crystal & space group & system & theory & result & lab value \\
\hline
antifluorite Mg$_{2}$Si & - & - & HSE06 & Debye temperature 591 K & Debye temperature = 450 K \\
Ca$_{2}$GaSi & #11 & - & r2SCAN & colour CIELAB (L*) 72; colour CIELAB (a*) 0.00; colour CIELAB (b*) 4; colour CIELAB (C*) 4 & - \\
Sc5Rh2In4 & Pbam & (010) surface, ending in Sc over In & r2SCAN & work function 3.40 eV & - \\
Ba$_{4}$Hf$_{3}$O$_{10}$ & #139 & F$_{O}$, site 4e at 0 0 0.21, in the growth that favours it most & r2SCAN with HSE06 band edges & formation energy with Fermi level at valence band top (charge +1) -3.60 eV; formation energy with Fermi level at valence band top (charge 0) 1.58 eV & - \\
BaSr2In4O9 & R32 & - & SevenNet-l3i5 (machine-learned potential) & volume 15.5 Å³ per atom & - \\
Sr$_{2}$AgP & #166 & - & r2SCAN+rVV10 & nearest neighbours (Sr–P) 3.01 Å; nearest neighbours (Sr–Ag) 3.38 Å & - \\
CaCr$_{2}$O$_{4}$ & #227 & - & r2SCAN+U & electron density of states mass 2.4 m_e; effective density of conduction states at 300 K 9.4e+19 per cm³; distance to the next conduction band of its spin 0.00 eV; distance to the conduction bottom of the other spin 0.07 eV; hole mass 7.4 m_e; hole density of states mass 8.8 m_e & - \\
Cs$_{2}$N$_{2}$Te & #166 & - & r2SCAN+SOC & valence spin splitting 0.00 meV; valence spin splitting coefficient α 0.00 eV Å; conduction spin splitting 0.00 meV; conduction spin splitting coefficient α 0.00 eV Å & - \\